* SrHg2Si2 [Imm2, No. 44]: SevenNet-l3i5 (machine-learned potential) unit-cell volume (Z = 2) 233.4 Å³
* ordered Cs0.25Rb0.75F [Pm-3m, No. 221]: PET-OMAD-S (machine-learned potential) cell volume 186.4 Å³, number of atoms in the cell 8
* Sn2GeSeTe2 [P3m1]: PBE unit cell volume (6 atoms) 179.3 Å³
* TiRuAgAl [I-4m2, No. 119]: PBEsol cell volume V 118.6 Å³, number of formula units Z 2, volume per atom 14.83 Å³
* CaMg2ZnBi2N6 [P1, No. 1]: r²SCANh+SOC conventional cell volume 179.9 Å³, number of formula units Z 1, volume per atom 15.00 Å³
* Pt3ZnPbSb [Amm2, No. 38]: PBEsol unit cell volume 464.9 Å³, number of atoms in the cell 24, volume per atom 19.37 Å³
* Y2C3N6 [C2/m, No. 12]: LC-ωPBE unit cell volume 278.2 Å³, number of formula units Z 2, volume per atom 12.65 Å³
* matlockite PbFCl: r2SCAN unit-cell volume (6 atoms) 122.3 Å³